DFT results

Q: What does r²SCAN+U give for Cs9Cr5O12Cl12 (I4/m) (remark: the magnetic order is undecided)?
A: The net magnetic moment μ is 0.08 μB/atom.

Q: What does GGA-PBE give for LiTbTe2 (P3m1) (remark: 4f moments left out)?
A: The net magnetic moment μ is 0.00 μB/atom.

Q: What does GGA-PBEsol give for ThNbAsH (P4/nmm)?
A: The density is 9.72 g cm⁻³ and the Fermi-level density of states is 0.67 per eV per atom.

Q: What does GGA-PBEsol give for the (010) surface of SnGe4Si (Imm2) (8.2 Å film, hydrogen-capped)?
A: The surface ionisation energy is 4.35 eV.

Task: estimate the r²SCAN result for Ge_(1−x)Si_x (x = 50%) doped with 10^19.5 cm⁻³ Ga and grown at 900 °C (remark: in holes, at the solubility limit).
Answer: log10 of the doping limit per cubic centimeter 20.70

Q: What does GGA-PBE give for WMnFe2 (F-43m)?
A: The net magnetic moment μ is 1.26 μB/atom.

Task: estimate the GGA-PBE result for WCuB (Cmcm).
Answer: compression modulus 235 GPa

Task: estimate the HSE result for TlLuF4 (Pnma).
Answer: theoretical Eg^dir 3.88 eV, theoretical SOC-corrected band gap 3.73 eV, density 8.17 g cm⁻³ and energy relative to competing phases 33 meV atom⁻¹